Simulation summary

monoclinic Ga2Te2Se (Cc, #9)
functional: r2SCAN+SOC
carrier concentration n = p in the undoped material at 600 K: 1.1e+14 cm^-3
carrier concentration n = p in the undoped material at 900 K: 2.3e+16 cm^-3

orthorhombic CsCuHfSe3 (Cmcm, #63), (001) slab
functional: DFT (r2SCAN)
surface formation energy: 0.38 J/m^2

monoclinic CuAg2In2 (C2/c, #15)
functional: DFT (r2SCAN)
ε″ (interband, 3 eV): 7.0
ε″ (interband, 5 eV): 2.7

tetragonal Ba2In2O5 (I-42m, #121)
functional: DFT (r2SCAN)
bulk/shear modulus ratio: 2.88
longitudinal sound velocity vL: 4.80 km s⁻¹
vt: 2.34 km s⁻¹
mean sound velocity vm: 2.63 km s⁻¹
θD: 302 K
lower limit of lattice thermal conductivity: 0.79 W m-1 K-1

Sc3WO7 (C2221), (001) surface, ending in half a plane of Sc2O3 over 2 O, from the bulk band edges
functional: hybrid DFT (HSE06)
VBM depth below vacuum: 4.47 eV

Ag5Au3S4 (P1)
functional: DFT (r2SCAN)
electron band mass: 0.43 m0

cubic La12Co6Al (Im-3, #204)
functional: DFT (r2SCAN)
calculated band-gap energy: 0.00 eV

TiTaCrMn (F-43m)
functional: DFT (r2SCAN)
remark: metallic, and in good metals electrons carry most of the heat
bulk/shear modulus ratio: 2.20
longitudinal sound velocity vL: 5.36 km s⁻¹
vt: 2.85 km s⁻¹
mean sound velocity vm: 3.19 km s⁻¹
θD: 392 K
lower limit of lattice thermal conductivity: 1.0 W m-1 K-1

tetragonal Ba2SrGa (P4/mmm, #123), (110) slab, 5.8 Å film
functional: hybrid DFT (HSE06)
calculated band-gap energy: 0.00 eV

monoclinic Pb2Cu(PO4)2 (C2/m, #12)
functional: DFT (r2SCAN)
magnetic moment: 0.00 Bohr magnetons per atom

PmYNb2O8 (I-4)
functional: DFT (r2SCAN)
basal-plane hole effective mass: 2.4 m0
hole eff. mass (c direction): 5.3 m0

monoclinic Mg2MnN2 (C2/m, #12)
functional: r2SCAN shifted to the HSE06 gap
zero-frequency electronic refractive index: 3.28
clamped-ion dielectric permittivity ε(∞): 10.7
birefringence Δn at long wavelengths: 0.632
birefringence at 589 nm: 1.528
lowest photon energy with direct absorption coefficient α_dir ≥ 1 μm⁻¹: 1.22 eV

monoclinic BiO2 (C2/c, #15), (001) slab, 6.6 Å film
functional: PBEsol+D3(BJ)
remark: doubtful: it includes the strain energy of another functional's geometry
surface formation energy: 1.17 J/m^2

La2TeS2 (Immm)
functional: r2SCAN+rVV10
density-of-states mass of conduction electrons: 0.89 m0
effective density of states for electrons at T = 300 K: 2.1e+19 cm^-3
E_CB2 − E_CB1: 0.43 eV
hole effective mass: 3.2 m0
density-of-states mass md* for holes: 5.0 m0
VB effective density of states at 300 K: 2.8e+20 cm^-3

Al2PAs (R-3m), on the lattice of Ga2PAs
functional: sX-LDA
calculated band-gap energy: 0.55 eV

La4Si2O7Se3 (I41/amd), Zr on La's site, site 16h at 0 0.01 0.33
functional: r2SCAN with HSE06 band edges
ZPL position for hole capture by a center of charge 0: 2.21 eV
Franck–Condon shift for hole capture at charge 0: 0.62 eV
average vibrational quantum for hole capture by a center of charge 0: 45 meV
lower bound on the HR factor for hole capture at charge 0: 14.0
luminescence peak if a centre of charge 0 captures a hole radiatively: 1.59 eV

orthorhombic YNi4Ge (Cmmm, #65)
functional: DFT (r2SCAN)
remark: metallic, and in good metals electrons carry most of the heat
bulk/shear modulus ratio: 2.22
longitudinal sound velocity vL: 5.69 km s⁻¹
vt: 3.02 km s⁻¹
mean sound velocity vm: 3.37 km s⁻¹
θD: 419 K
lower limit of lattice thermal conductivity: 1.1 W m-1 K-1

orthorhombic SrGa (Cmcm, #63)
functional: DFT (r2SCAN)
plasma energy ħω_p: 2.97 eV
root-mean-square Fermi velocity: 3.67 ×10⁵ m/s
ρ·λ: 22.1 ×10⁻¹⁶ Ω m²
smallest principal plasma frequency: 2.27 eV
maximum plasma frequency: 3.62 eV
product of resistivity and electron mean free path along the most favourable axis: 15.1 ×10⁻¹⁶ Ω m²

tetragonal VNi6Sn (P4/mmm, #123)
functional: DFT (r2SCAN)
ħω_p (intraband, unscreened): 2.69 eV
lowest plasmon excitation energy: 15.07 eV
localized surface plasmon resonance quality factor −ε1/ε2 at 633 nm: 0.29
solar absorptivity of the opaque material: 33 %
T_lum (film thickness 10 nm): 14 %
hyperbolic bandwidth: 0.00 eV

trigonal BaVMo2O8 (P-3m1, #164)
functional: r2SCAN+U shifted to the HSE06 gap
calculated absorption onset relative to the band gap: 0.14 eV
lowest photon energy with direct absorption coefficient α_dir ≥ 10 μm⁻¹: 2.06 eV
α_dir(589 nm): 20 per μm
photovoltaic efficiency limit of a 0.5 μm film from direct optical transitions: 21.8 %

monoclinic Ba4PdSI2 (P2/m, #10)
functional: r2SCAN+rVV10
EFG tensor eigenvalue Vzz for S: 1.01 ×10²¹ V/m²
(Vxx − Vyy)/Vzz at the S site: 0.45
S quadrupolar coupling constant CQ (absolute value): 1.69 MHz
highest nuclear quadrupole resonance frequency of sulfur: 0.874 MHz

ZnInAlTe3Se (P1)
functional: r2SCAN+rVV10
ΔE_hull: 32 meV per atom
atomization energy per atom: 3.20 eV/atom
density ρ: 5.26 g cm⁻³
DFT+SOC formation energy: -0.580 eV/atom

half-Heusler ScNiSb, Se(Sb), in the growth that favours it most
functional: r2SCAN with HSE06 band edges
defect formation energy E^f for a mid-gap Fermi level: 1.21 eV

monoclinic RbLiScBr5 (C2/c, #15)
functional: r2SCAN+rVV10
EFG tensor eigenvalue Vzz for Rb: 3.96 ×10²¹ V/m²
(Vxx − Vyy)/Vzz at the Rb site: 0.66
Rb quadrupolar coupling constant CQ (absolute value): 12.8 MHz
highest nuclear quadrupole resonance frequency of rubidium: 6.83 MHz
EFG tensor eigenvalue Vzz for Li: 0.033 ×10²¹ V/m²
(Vxx − Vyy)/Vzz at the Li site: 0.73